DFT results

- SnLa2O2 (I4/mmm, no. 139): r²SCAN (remark: has imaginary modes) most imaginary phonon frequency -78 cm-1
- V2CrAg2S6 (C2/m, no. 12): r²SCAN (remark: has imaginary modes) most imaginary phonon frequency -134 cm-1